Zr6C5 (space group C2/m) by r2SCAN meta-GGA → G-modulus 147 GPa, Young's modulus 352 GPa
Mg2ScMoO6 (space group P1) by r2SCAN+U → G-modulus 84.6 GPa, Young's modulus 217 GPa, Poisson's ratio ν 0.29, mass density 4.36 g cm⁻³, bulk modulus (K) 169 GPa, universal anisotropy index A^U 0.07
Bi2MnIrO8 (space group Cmmm) by r2SCAN+U → G-modulus 64.7 GPa, Young's modulus 166 GPa, Poisson's ratio ν 0.29, mass density 8.64 g cm⁻³, bulk modulus (K) 123 GPa, universal anisotropy index A^U 2.5
LiSbF6 (space group R-3) by r2SCAN meta-GGA → G-modulus 20.2 GPa, Young's modulus 44.4 GPa, Poisson's ratio ν 0.10, mass density 3.96 g cm⁻³, bulk modulus (K) 16.1 GPa, universal anisotropy index A^U 1.2
CaMgF4 (space group P2/c) by r2SCAN meta-GGA → G-modulus 41 GPa, Young's modulus 104 GPa
Sr2FeAs2O6 (space group C2/m) by r2SCAN+U → G-modulus 32.9 GPa, Young's modulus 83.8 GPa, Poisson's ratio ν 0.27, mass density 5.04 g cm⁻³, bulk modulus (K) 58.5 GPa, universal anisotropy index A^U 2.8
Sr2LaIn2Sb4 (space group C2/m) by r2SCAN+rVV10 → G-modulus 8.8 GPa, Young's modulus 24.2 GPa, Poisson's ratio ν 0.38, mass density 5.83 g cm⁻³, bulk modulus (K) 33.8 GPa, universal anisotropy index A^U 12
A15 W3Si by r2SCAN meta-GGA → G-modulus 153 GPa, Young's modulus 392 GPa, Poisson's ratio ν 0.28, mass density 16.2 g cm⁻³, bulk modulus (K) 298 GPa, universal anisotropy index A^U 0.28 [lab value: density = 16.2 g/cm³ (X-ray)]